Simulation summary

r²SCAN gives a neutral Ir-on-Co antisite (site 2 of 2) in IrCo6Ni (P-6m2) (24-atom cell, from the pure elements) an E_form of 0.12 eV.

LDA predicts that a neutral H interstitial in BaSrMgPd (R3m) (28-atom cell, from the pure elements) (remark: doubtful: it includes the strain energy of another functional's geometry) has an E_form of -0.71 eV.

HSE predicts that the neutral Ga self-interstitial in Sr2IrGa2 (No. 12) (30-atom supercell, referenced to the pure elements) (remark: doubtful: it includes the strain energy of another functional's geometry) has an E_form of 0.61 eV.

PET-MAD-S 1.6 (machine-learned potential) predicts that a neutral As interstitial in Ga5Al2As5Sb2 (P1) (28-atom cell, from the pure elements) has an E_form of 2.58 eV.

r²SCAN gives the neutral Ir vacancy in Sc3IrC4 (No. 71) (Ir-rich) an E_form of 2.43 eV.

r2SCAN+rVV10 predicts that a neutral Cd vacancy in HgCd2SeS2 (Cmc21) (Cd-rich) has an E_form of 3.56 eV.

GGA-PBEsol predicts that a neutral Fe-on-P antisite (site 1 of 4) in Fe3CoP4 (Pm) (32-atom cell, from the pure elements) has an E_form of 3.02 eV.

PET-OMat-S (machine-learned potential) gives the neutral N vacancy (next to 1 In and 5 Sc) in Sc6InN7 (No. 148) (28-atom supercell, referenced to the pure elements) an E_form of 2.75 eV.

rev-vdW-DF2 gives a neutral O vacancy (next to 3 Al) in CdAl2SnO6 (P-3m1) (30-atom cell, from the pure elements) an E_form of 6.45 eV.

r²SCAN predicts that a neutral Y-on-In antisite defect in YInGeS4 (No. 4) (28-atom supercell, referenced to the pure elements) (remark: doubtful: it includes the strain energy of another functional's geometry) has an E_form of -2.66 eV.

r²SCAN predicts that a neutral Tb vacancy in TbS2 (P21/c) (Tb-rich) has an E_form of 7.17 eV.

GGA-PBEsol predicts that the neutral Cd vacancy in a sheet of CdMn2Br6 (36-atom supercell, referenced to the pure elements) has an E_form of 2.23 eV.

MS0 gives a neutral Y vacancy (next to 2 As, 3 Bi and 1 Sb) in Y6As2SbBi3 (P-1) (36-atom cell, from the pure elements) (remark: doubtful: it includes the strain energy of another functional's geometry) an E_form of 4.62 eV.

r²SCAN predicts that the neutral In vacancy in MgZr4InC2 (No. 187) (32-atom supercell, referenced to the pure elements) has an E_form of 2.71 eV.

r²SCAN gives the neutral La vacancy in La2CrO6 (No. 15) (La-rich) an E_form of 12.70 eV.

HSE gives a neutral O interstitial in BaZnGa2Al (No. 119) (25-atom supercell, referenced to the pure elements) (remark: doubtful: it includes the strain energy of another functional's geometry) an E_form of -2.85 eV.

r²SCAN gives a neutral Ni vacancy in LaNiP (P63/mmc) (Ni-rich) an E_form of 0.68 eV.

LDA gives the neutral Au vacancy (next to 1 Au, 5 Hf and 4 Rh) in Hf2RhAu3 (No. 99) (24-atom supercell, referenced to the pure elements) (remark: doubtful) an E_form of 2.13 eV.

r²SCAN predicts that a neutral O vacancy in Ta9VO25 (I-4) (site 8g at 0.06 0.43 0.49, O-rich) has an E_form of 5.05 eV.

PET-OMAD-S (machine-learned potential) predicts that the neutral Pb vacancy (site 2 of 2) in Pb3SnTe4 (No. 65) (32-atom supercell, referenced to the pure elements) has an E_form of 1.18 eV.

LDA gives the neutral In vacancy (site 2 of 3) in ordered In0.375Ga0.25Al0.375As (No. 16) (32-atom supercell, referenced to the pure elements) (remark: doubtful: it includes the strain energy of another functional's geometry) an E_form of 3.60 eV.

r²SCAN predicts that the neutral Zn vacancy in SrZnPF (No. 129) (Zn-rich) has an E_form of 1.94 eV.

r2SCAN+U predicts that the neutral B vacancy in Ba2CoB6O12 (No. 148) (B-rich) has an E_form of 8.67 eV.

r²SCAN gives the neutral Se self-interstitial in KCr5Se8 (No. 12) (28-atom supercell, referenced to the pure elements) an E_form of 1.97 eV.